DFT results

According to r2SCAN, ordered K<sub>0.5</sub>Rb<sub>0.5</sub>NaSe [P4mm] has an enthalpy of formation of -1.31 eV atom⁻¹.

At the r2SCAN level, TiGaAl<sub>2</sub> [I4/mmm] shows a ρλ perpendicular to the c-axis of 13.47 10⁻¹⁶ Ω m² and an out-of-plane (c-axis) ρλ product of 15.43 10⁻¹⁶ Ω m².

According to HSE06, the ThRh<sub>2</sub>B<sub>2</sub>C(100) surface [I4/mmm] (5.8 Å slab) has a calculated electronic band gap of 0.00 eV.

At the AM05 level, Ta<sub>2</sub>Mo<sub>3</sub>N<sub>5</sub> [P-6m2] shows a mean atomic volume of 10.2 Å3/atom.